Computed values

formula	space group	theory	interband ε2 (0.5 eV)	interband ε2 (0.75 eV)	interband ε2 (1 eV)	interband ε2 (1.25 eV)	interband ε2 (1.5 eV)	interband ε2 (2 eV)
MnCoCuGa	F4̄3m	DFT-r2SCAN	9.0	18	15	10	15	12
SmRuGe	P4/nmm	DFT-r2SCAN	48	24	23	21	18	14
YAlGe₂	I4/mmm	DFT-r2SCAN	37	39	24	20	18	24
VCoGa₂	P4/mmm	DFT-r2SCAN	62	53	41	29	23	18